First-principles data

Compound & Space group & Case & Method & Result \\
\hline
ZrCuSn & P-6m2 & (11-20) surface, 8.8 Å film & HISS & calculated band-gap energy 0.0 eV \\
Rb$_{2}$MoO$_{3}$(SeO$_{3}$) & Pnma & at 300 K & r2SCAN meta-GGA & phonon frequency below which 90% of the heat is carried for a grain size of 100 nm 752 cm⁻¹ \\
Ca$_{5}$Sn$_{2}$Te$_{2}$ & Cmce & - & r2SCAN+rVV10 & band-gap shift per unit pressure 24.3 meV/GPa; calculated band-gap deformation potential dE_g/d ln V -1.02 eV; calculated volume deformation potential of the minimum direct band gap -0.13 eV; bulk modulus B 42.0 GPa \\
ordered Nb$_{2}$Co$_{2}$In$_{0.5}$Ga$_{0.5}$ & Pmc2$_{1}$ & 2 + 2 superlattice & MACE-MPA-0 (machine-learned potential) & formation enthalpy -0.2 eV per atom \\